[MACE-MPA-0 (machine-learned potential)] tetragonal RuV₇ (I4/mmm): unit cell volume = 215.3 Å³, number of atoms in the cell = 16
[PET-OMAD-S (machine-learned potential)] In4PAsSb2 (P-42m): unit cell volume = 244.1 Å³, number of formula units Z = 1